Computed values

[r²SCAN] AlSbTeZn (Pmn2₁, #31): total magnetic moment = 0.00 μB per formula unit
[PBE+U] AgGaMnO4 (Cmcm) (remark: another spin order may be lower): total magnetic moment = 3.19 μB per formula unit
[LDA (VWN)] Co₁₀Fe₂Mn₂NiPd (I4/mmm, #139) (remark: another spin order may be lower): total magnetic moment = 18.33 μB per formula unit
[GGA-PBE] Al₂LaO₆Y (Pmc2₁, #26): total magnetic moment = 0.00 μB per formula unit
[r²SCAN] Ca₂H₂O₃ (P3̄m1, #164): total magnetic moment = 0.00 μB per formula unit
[GGA-PBEsol] CoFePt (P3m1, #156) (remark: doubtful; another spin order may be lower): total magnetic moment = 4.61 μB per formula unit
[r2SCAN+rVV10] AgCrO₄Rb (Cmcm, #63): total magnetic moment = 0.00 μB per formula unit
[r²SCAN] Ca₃O₄V (Pm3̄m, #221): total magnetic moment = 0.00 μB per formula unit
[r²SCAN] C₂TaTi₂ (C2/m, #12): total magnetic moment = 0.00 μB per formula unit
[GGA-PBEsol] CoCuNi₂ (I4/mmm, #139) (remark: another spin order may be lower): total magnetic moment = 2.76 μB per formula unit
[r2SCAN+rVV10] CsAgTe (P4/nmm): total magnetic moment = 0.00 μB per formula unit
[rVV10] Ni2P (P-62m): total magnetic moment = 0.00 μB per formula unit